Compound, Symmetry, Functional, Result
D022 NbPd3, -, PBE, conventional cell volume (Z = 2) 124.6 Å³; volume per atom 15.58 Å³
IrTe2, C2/m, PBE+D3(BJ), volume of the unit cell (Z = 6) 425.2 Å³
cubic perovskite BaTiO3, -, "PET-MAD (a learned potential that was trained on r²SCAN), at its own relaxed structure and not DFT's", unit cell volume 63.70 Å³; number of atoms in the cell 5
LaRu3Si2, P6/mmm, PBE, unit cell volume 101.9 Å³; number of atoms in the cell 6
ScZrZn2, Fm-3m, r2SCAN, unit cell volume 293.9 Å³; number of formula units Z 4; volume per atom 18.37 Å³
Li8TiO6, R-3, PBE+U, "unit-cell volume (hexagonal axes, Z = 3) 390.6 Å³"
YHfN2, R-3m, PBEsol, "unit cell volume (hexagonal axes, 12 atoms) 150.8 Å³"
Cd3HgSe3Te, Cm, HSE03, cell volume V 491.4 Å³; number of formula units Z 2; volume per atom 30.71 Å³